{"formula": "WMo2N6", "sg": "R32", "xc": "HSE06", "calculated Eg (direct) [eV]": 1.41}
{"formula": "GaIrFe(10-10) surface", "sg": "P-62m", "case": "10.3 Å thick film", "xc": "HSE06", "calculated Eg [eV]": 0.0}
{"formula": "InRh3", "sg": "I4/mmm", "xc": "r2SCAN", "PDOS(EF) of rhodium 4d orbitals per eV per atom of Rh": 0.97, "PDOS(EF) of indium 5s orbitals per eV per atom of In": 0.052, "PDOS(EF) of indium 5p orbitals per eV per atom of In": 0.11}
{"formula": "CrBiI6", "sg": "C2", "xc": "HSE06", "calculated Eg (direct) [eV]": 1.93, "calculated fundamental gap including spin–orbit effects [eV]": 1.58}
{"formula": "FeNaF6", "sg": "P42nm", "xc": "r²SCAN+SOC", "μ₀M_spin [T]": 0.30}
{"formula": "Nb2Zn2Al", "sg": "Cmmm", "xc": "r2SCAN", "remark": "elastically unstable", "elastic modulus c44 [GPa]": -17.9, "elastic modulus c55 [GPa]": 106, "elastic modulus c66 [GPa]": 102}
{"formula": "Rh2MoV5", "sg": "Amm2", "xc": "r2SCAN", "PDOS(EF) of vanadium 3d orbitals per eV per atom of V": 1.08, "PDOS(EF) of molybdenum 4d orbitals per eV per atom of Mo": 0.21, "PDOS(EF) of rhodium 4d orbitals per eV per atom of Rh": 0.62}
{"formula": "Cr3MoB4", "sg": "Imm2", "xc": "r2SCAN", "remark": "metallic, and in good metals electrons carry most of the heat", "B/G ratio": 1.20, "longitudinal elastic wave velocity (vl) [km/s]": 9.10, "transverse speed of sound [km/s]": 5.72, "Debye-averaged speed of sound [km/s]": 6.29, "Debye characteristic temperature [K]": 905, "amorphous limit of the lattice thermal conductivity [W m-1 K-1]": 2.7}
{"formula": "TiNb", "case": "(110) film, about 10 Å thick, with Ga for the outermost Nb", "xc": "r2SCAN", "vacuum work function [eV]": 4.1}
{"formula": "CaIn2F8", "sg": "C2/m", "case": "electrons", "xc": "HSE06+SOC", "thermopower at 900 K for a doping level of 1e+18 cm⁻³ [uV/K]": -566, "thermopower at 900 K for a doping level of 1e+19 cm⁻³ [uV/K]": -369, "thermopower at 900 K for a doping level of 1e+20 cm⁻³ [uV/K]": -182}
{"formula": "YbCsSe2", "sg": "P63/mmc", "xc": "r²SCAN+rVV10", "interband ε2 at 3 eV": 0.97, "interband ε2 at 5 eV": 3.9}
{"formula": "Mo2HoSbO9", "sg": "C2/c", "xc": "r2SCAN", "electric field gradient (EFG) Vzz at antimony nuclei [×10²¹ V/m²]": -39.8, "ηQ(Sb)": 0.06, "magnitude of the Sb quadrupole coupling constant [MHz]": 523, "highest Sb NQR frequency [MHz]": 157}
{"formula": "AgAlTe2", "sg": "Pmn21", "case": "at 300 K", "xc": "r²SCAN+rVV10", "median mean free path (MFP) of heat-conducting phonons [nm]": 16, "v_median of heat-carrying phonons [km/s]": 1.4, "median relaxation time τ of the heat carriers [ps]": 11}
{"formula": "TaIn2PO8", "sg": "Cmmm", "case": "under 6 GPa pressure", "xc": "HSE06", "calculated minimum direct band gap [eV]": 3.168}
{"formula": "Ga4Au3CuSr2", "sg": "P-4m2", "xc": "r2SCAN", "plasma frequency [eV]": 5.15, "square root of the mean-square Fermi velocity [×10⁵ m/s]": 7.12, "product of electrical resistivity ρ and carrier mean free path λ [×10⁻¹⁶ Ω m²]": 13.7, "lowest Drude plasma frequency [eV]": 3.99, "max. plasma freq. [eV]": 5.64, "product of bulk resistivity and mean free path (ρ0λ) along the optimal axis [×10⁻¹⁶ Ω m²]": 10.9}
{"formula": "Ti2Pd3 on AlN(10-10)", "xc": "r2SCAN", "γ_int [J m⁻²]": 1.66}